We ran GGA-PBEsol on As$_{3}$Cd$_{4}$Cs (P4/mmm, no. 123) and found that its lowest optical-branch frequency at the BZ center (negative for an imaginary mode) is 23.21 1/cm, its average linear thermal expansion coefficient at 300 K is 23.48 ppm/°C, its Grüneisen coefficient at a temperature of 300 K is 1.360, its heat capacity C$_{p}$ at 300 K is 200.40 J/(mol K) and its S at 298.15 K is 376.56 J/(mol K).

We ran r²SCAN on N$_{3}$Sn$_{4}$Sr$_{12}$ (P4/mmm, no. 123) and found that its energy above the ground-state hull is 38 meV/atom, its cohesive energy is 3.33 eV per atom, its DOS(E$_{F}$) is 0.56 per eV per atom, its band-structure Sommerfeld coefficient γ$_{band}$ is 24.9 mJ/(mol K²), its density is 4.47 g/cc and its formation enthalpy with spin-orbit coupling is -0.754 eV per atom.

We ran PBEsol+DMFT on TaMoSi4C6 (P3m1) and found that its electronic specific heat coefficient is 10.31 mJ/(mol K²).

When Ir$_{7}$NiRh$_{4}$ (P-1, no. 2) is calculated with r²SCAN, the energy above the ground-state hull is 51 meV/atom, the cohesive energy is 6.33 eV per atom, the DOS(E$_{F}$) is 1.15 per eV per atom, the band-structure Sommerfeld coefficient γ$_{band}$ is 32.4 mJ/(mol K²), the density is 18.18 g/cc and the formation enthalpy with spin-orbit coupling is 0.011 eV per atom.

We ran r²SCAN on Sc3Zr2S8 (C2/m) and found that its energy above the ground-state hull is 79 meV/atom, its cohesive energy is 5.59 eV per atom, its DOS(E$_{F}$) is 0.22 per eV per atom, its band-structure Sommerfeld coefficient γ$_{band}$ is 6.8 mJ/(mol K²) and its density is 3.38 g/cc.

We ran r²SCAN on Au14ZnSn (P4/mmm) and found that its energy above the ground-state hull is 35 meV/atom, its cohesive energy is 3.31 eV per atom, its DOS(E$_{F}$) is 0.30 per eV per atom, its band-structure Sommerfeld coefficient γ$_{band}$ is 11.2 mJ/(mol K²), its density is 17.3 g/cc and its formation enthalpy with spin-orbit coupling is -0.017 eV per atom.

We ran r²SCAN on PuPtIn (P-62m) and found that its energy above the ground-state hull is 0.0 meV/atom, its cohesive energy is 4.70 eV per atom, its DOS(E$_{F}$) is 0.96 per eV per atom, its band-structure Sommerfeld coefficient γ$_{band}$ is 6.81 mJ/(mol K²), its density is 13.66 g/cc and its formation enthalpy with spin-orbit coupling is -0.903 eV per atom.

When a-Si$_{0.79}$Ti$_{0.16}$Mg$_{0.05}$O$_{1.95}$ is calculated with r2SCAN+rVV10 (remark: a learned potential made the glass), the vibrational entropy S$_{vib}$ at 300 K is 1.80 k_B per atom and the zero-point energy is 99.0 meV/atom.

When HTi$_{2}$V$_{3}$ (I-4m2, no. 119) (double counting: fixed, bands: pbesol, kelvin: 600) is calculated with PBEsol+DMFT at 600 K with a fixed double counting, the share of the density of states projected onto magnetic ions at the poorer gap edge in dynamical mean-field theory (0 if there is no gap or a wide band sets it) is 0.00 % and the electronic heat capacity coefficient by DMFT is 27.6 mJ/(mol K²).

When NPtV$_{3}$ (Pm-3m, no. 221) is calculated with r²SCAN, the lowest optical-branch frequency at the BZ center (negative for an imaginary mode) is 148.4 1/cm, the average linear thermal expansion coefficient at 300 K is 7.289 ppm/°C, the Grüneisen coefficient at a temperature of 300 K is 1.985, the heat capacity C$_{p}$ at 300 K is 108.20 J/(mol K) and the S at 298.15 K is 133.00 J/(mol K).

When CsHf$_{2}$N$_{3}$ (P-3m1, no. 164) is calculated with r2SCAN, harmonic, the upper-to-lower edge frequency ratio of the lowest phonon band gap (r2SCAN, 1 if no gap) is 1, the zero-point vibrational energy (ZPVE) from the r2SCAN meta-GGA is 57.0 meV/atom and the S$_{vib}$(298 K, r2SCAN) is 148.2 J/(mol K).

We ran r²SCAN on AgAu$_{4}$La$_{5}$ (P4/mmm, no. 123) and found that its energy above the ground-state hull is 51 meV/atom, its cohesive energy is 4.35 eV per atom, its DOS(E$_{F}$) is 0.78 per eV per atom, its band-structure Sommerfeld coefficient γ$_{band}$ is 18.3 mJ/(mol K²), its density is 9.76 g/cc and its formation enthalpy with spin-orbit coupling is -0.739 eV per atom.

We ran r²SCAN on Au$_{3}$InSc$_{4}$ (R-3m, no. 166) and found that its energy above the ground-state hull is 16 meV/atom, its cohesive energy is 4.37 eV per atom, its DOS(E$_{F}$) is 0.62 per eV per atom, its band-structure Sommerfeld coefficient γ$_{band}$ is 11.76 mJ/(mol K²), its density is 9.16 g/cc and its formation enthalpy with spin-orbit coupling is -0.800 eV per atom.

We ran PET-OMAD-S (machine-learned potential) on NbPt (P4/mmm, no. 123) and found that its S at 298.15 K is 71.46 J/(mol K).

When BiMg$_{2}$Sc (P4/mmm, no. 123) is calculated with r²SCAN, the energy above the ground-state hull is 147 meV/atom, the cohesive energy is 2.71 eV per atom, the DOS(E$_{F}$) is 0.68 per eV per atom, the band-structure Sommerfeld coefficient γ$_{band}$ is 6.40 mJ/(mol K²), the density is 5.39 g/cc and the formation enthalpy with spin-orbit coupling is -0.250 eV per atom.

When Au$_{5}$Ba$_{8}$ (C2/m, no. 12) is calculated with r²SCAN, the energy above the ground-state hull is 16 meV/atom, the cohesive energy is 3.19 eV per atom, the DOS(E$_{F}$) is 0.80 per eV per atom, the band-structure Sommerfeld coefficient γ$_{band}$ is 24.6 mJ/(mol K²), the density is 5.80 g/cc and the formation enthalpy with spin-orbit coupling is -0.613 eV per atom.